Simulation summary

Fe2P-type Pt$_{2}$Ge (P-62m) / DFT-r2SCAN / formation energy -0.36 eV/atom
Na$_{14}$Fe$_{2}$O$_{9}$ (P-1) / r2SCAN+U / formation energy -1.44 eV/atom
Mn$_{2}$PtSe$_{6}$ (C2/m) / r2SCAN+rVV10 / elastic constant (C46) 17.6 GPa
Sr$_{4}$AlSi$_{3}$ (Pmm2) / DFT-r2SCAN / bulk modulus 42 GPa
Mg$_{7}$Al$_{22}$O$_{40}$ (Cm) / DFT-r2SCAN / largest longitudinal e 0.10 C/m² / largest longitudinal d 0.4 pC/N / largest shear d 0.7 pC/N / size of hydrostatic d 0.2 pC/N / largest longitudinal g 4.7 mV m/N / largest thickness coupling k2 0.0 %
beryllium telluride (BeTe) (F-43m) / derived from diffusion Monte Carlo on cohesion (with LDA's fixed nodes) and from the RPA on formation and cohesion (on r2SCAN's orbitals) / shortfall of the RPA's cohesive energy 0.13 eV per atom
KRbMg$_{3}$GeP$_{4}$ (P2), +2.4% uniaxial strain along [001], other dimensions held / DFT (LDA) / energy relative to the unstrained cell 1.542 meV/atom / uniaxial stress, positive in tension 0.819 GPa
ScSeS (P-1) / DFT-HSE06 / calculated least direct gap 1.99 eV / calculated band gap with spin-orbit coupling 1.93 eV
Na$_{2}$TlBiSe$_{4}$ (P2/m) / DFT-HSE06 / calculated least direct gap 0.87 eV / calculated band gap with spin-orbit coupling 0.38 eV / calculated least direct gap with spin-orbit coupling 0.80 eV
K$_{3}$MoF$_{7}$ (Cm) / r2SCAN+U / highest phonon frequency 551 cm-1 / highest longitudinal phonon frequency at gamma 551 cm-1
HfTaSn (I4/mmm) / DFT-r2SCAN / volume 20.8 Å³/atom
Mg$_{3}$Zn$_{12}$GeF$_{32}$ (C2) / r2SCAN+rVV10 / magnetic moment 0.00 μB/atom